With AM05, we obtain for Zr2VWCo2Si4 (space group C222) (remark: another spin order may be lower) a magnetic moment of 3.07 μB/formula unit.

Calculations on Eu2STe (space group No. 123) with PBE (remark: another spin order may be lower) yield a total magnetic moment of 13.98 μB/formula unit.

Calculations on KLaTe2 (space group R-3m) with HSEsol yield a net magnetic moment of 0.00 μB/formula unit.

Calculations on BeP2N4 (space group P21/m) with r2SCAN yield a magnetic moment of 0.00 μB per formula unit.

Calculations on Mg8InSb7F40 (space group No. 1) with r2SCAN yield a magnetic moment of 0.00 μB/formula unit.

With r²SCAN+U, we obtain for Na3MgFe2(PO4)3 (space group C2/c) a total magnetic moment per formula unit of 0.00 μB.

Calculations on CaYCuSe3 (space group Cmcm) with r2SCAN yield a magnetic moment of 0.00 μB/formula unit.

With r²SCAN+rVV10, we obtain for HgCdS2 (space group No. 122) a total magnetic moment per formula unit of 0.00 μB.

Calculations on ScWP2 (space group No. 1) with r²SCAN+rVV10 yield a magnetic moment of 0.00 μB/formula unit.

Calculations on Sr3ZnGaAsO4 (space group No. 129) with r2SCAN yield a net magnetic moment of 0.00 μB per formula unit.

With r²SCAN+D4, we obtain for Sc6VTe7I7 (space group No. 155) a magnetic moment of 0.00 μB/formula unit.

With BEEF-vdW, we obtain for Mn2O3 (space group Pbca) (remark: in its own antiferromagnetic order) a magnetic moment per formula unit of 0.00 μB.

Calculations on Li2TiO2 (space group No. 160) with r2SCAN yield a total magnetic moment per formula unit of 0.00 μB.

Calculations on Y12Al7As (space group No. 140) with r2SCAN yield a net magnetic moment of 1.06 μB/formula unit.

Calculations on In16Sn16O55Se (space group P-43m) with r2SCAN yield a total spin moment of 0.00 μB per formula unit.

Calculations on Ru3Co2 (space group No. 139) with r²SCAN-L (remark: another spin order may be lower) yield a magnetic moment per formula unit of 3.03 μB.

With r²SCAN+rVV10, we obtain for Sr3Rh3Zn (space group Cmcm) a total spin moment of 0.00 μB per formula unit.

Calculations on BaMg2PtCu (space group No. 129) with r2SCAN yield a magnetic moment of 0.00 μB per formula unit.

Calculations on Rb4CaCl6 (space group No. 167) with r²SCAN+rVV10 yield a total magnetization per formula unit of 0.00 μB.

With r2SCAN, we obtain for Pt5InP (space group P4/mmm) a magnetic moment per formula unit of 0.00 μB.

Calculations on SrCrCoPdP3 (space group Pbcm) with r2SCAN (remark: the magnetic order is undecided) yield a magnetic moment per formula unit of 2.76 μB.

With r2SCAN, we obtain for silver orthovanadate (Ag3VO4) (space group No. 161) a magnetic moment per formula unit of 0.00 μB.

Calculations on Cr2O4(IO3) (space group No. 1) with r²SCAN+rVV10 yield a net moment per formula unit of 0.00 μB.

With r2SCAN, we obtain for Cu2Nb7TcO20F (space group No. 8) a total magnetization of 0.00 μB per formula unit.